Simulation summary

We ran PET-OMat-S (machine-learned potential) on NiAgPd2In2 (space group P3m1, No. 156) and found that its C11 is 179.3 GPa, its C12 is 104.4 GPa, its C13 is 77.00 GPa, its C33 is 189.3 GPa and its C44 is 14.41 GPa.
We ran PET-OMat-S (machine-learned potential) on RbAgCl2 (space group P4/nmm) (remark: doubtful: the cell is unstable against strain in DFT) and found that its C11 is 7.44 GPa, its C12 is 34.75 GPa, its C13 is 10.20 GPa, its C33 is 32.02 GPa and its C44 is 3.77 GPa.